First-principles data

With r²SCAN, we obtain for SrPt$_2$Ga$_5$ (Immm, #71) a plasma frequency of 5.01 eV, a square root of the mean-square Fermi velocity of 8.40 ×10⁵ m/s, a ρλ of 17.8 ×10⁻¹⁶ Ω m², a minimum plasma frequency of 4.25 eV, a maximum plasma frequency of 5.61 eV and a resistivity scaling figure of merit ρλ for the best axis of 14.5 ×10⁻¹⁶ Ω m².
With r²SCAN with HSE06 band edges, we obtain for the hydrogen interstitial ($\mathrm{H_{i}}$) in KPt$_2$S$_3$ (R$\bar{3}$m, #166) (in the growth that favours it most) an E$_f$(q = +1, E$_F$ = E$_{VBM}$) of 0.37 eV, an E$_f$(q = 0, E$_F$ = E$_{VBM}$) of 1.39 eV and an E$_f$(q = -1, E$_F$ = E$_{VBM}$) of 3.00 eV.